Computed values

Y4IrO3 (space group Cmmm) by DFT-r2SCAN → unit cell volume 265.5 Å³, number of formula units Z 2
tetragonal ordered Zr0.5Hf0.5O2 (space group P-4m2, no. 115) by DFT-PBEsol → unit cell volume (6 atoms) 65.66 Å³, volume per atom 10.94 Å³
Li2Th(CN2)3 (space group P6322) by DFT-r2SCAN → unit cell volume 310.1 Å³, number of atoms in the cell 24
trigonal ordered Ba0.5Sr0.5CaOS (space group P3m1, no. 156) by DFT-HSE06 → unit cell volume 196.9 Å³, number of atoms in the cell 8, volume per atom 24.61 Å³
rock-salt GaTe (space group Fm-3m) by rVV10 → unit cell volume (8 atoms) 216.5 Å³
tetragonal RhSi6Sr (space group P4/mmm, no. 123) by DFT-r2SCAN → unit cell volume (8 atoms) 137.8 Å³
rhombohedral VWZr2 (space group R-3m, no. 166) by SevenNet-l3i5 (machine-learned potential) → unit cell volume (hexagonal axes) 230.3 Å³, number of formula units Z 3
tetragonal C2CoNp (space group P4/nmm, no. 129) by DFT-r2SCAN → unit cell volume (8 atoms) 91.12 Å³, volume per atom 11.39 Å³
tetragonal COV2 (space group P4/mmm, no. 123) by MACE-MPA-0 (machine-learned potential) (remark: not the ground state) → unit cell volume 43.33 Å³, number of atoms in the cell 4
cubic GaN by DFT-PBEsol → unit cell volume 91.06 Å³, number of formula units Z 4, volume per atom 11.38 Å³
cubic RbPbBr3 (space group Pm-3m) by DFT-r2SCAN → unit cell volume (Z = 1) 207.1 Å³, volume per atom 41.42 Å³
hexagonal B2CeRe3 (space group P6/mmm, no. 191) by DFT-r2SCAN → unit cell volume (Z = 1) 83.52 Å³, volume per atom 13.92 Å³
SrZrF6 (space group Fm-3m) by PET-MAD-S 1.6 (machine-learned potential) → unit cell volume 696.4 Å³, number of formula units Z 4, volume per atom 21.76 Å³
orthorhombic Mg2SeTe3Zn2 (space group Pmm2, no. 25) by MACE-MPA-0 (machine-learned potential) → unit cell volume 243.1 Å³, number of formula units Z 1
CoIrNi2Si8 (space group R-3m) by GFN1-xTB (tight binding) → unit cell volume (hexagonal axes) 537.7 Å³, number of formula units Z 3, volume per atom 14.94 Å³
monoclinic Rh48TiW23 (space group Pm, no. 6) by DFT-r2SCAN → unit cell volume 1028 Å³, number of atoms in the cell 72
tetragonal Ga2SnTe (space group I-42d, no. 122) by DFT-HSE06 → unit cell volume 482.3 Å³, number of atoms in the cell 16
orthorhombic BiNb3SbTe5 (space group Fmm2, no. 42) by r2SCAN+rVV10 → unit cell volume (Z = 8) 1944 Å³
monoclinic As22MoScSe24Te12 (space group Pm, no. 6) by r2SCAN+rVV10 → unit cell volume (Z = 1) 1563 Å³
orthorhombic AlReSi (space group Fdd2, no. 43) by DFT-r2SCAN → unit cell volume 322.1 Å³, number of atoms in the cell 24, volume per atom 13.42 Å³
cubic INa (space group Fm-3m, no. 225) by RPBE → unit cell volume (8 atoms) 298.8 Å³
orthorhombic HgS4SiSr (space group Ama2, no. 40) by r2SCAN+rVV10 → unit cell volume (Z = 4) 667.2 Å³
Hg2SeTe (space group P3m1) by DFT-PBE → unit cell volume 135.7 Å³, number of atoms in the cell 4
dhcp Ag by rev-vdW-DF2 → unit cell volume 70.09 Å³, number of atoms in the cell 4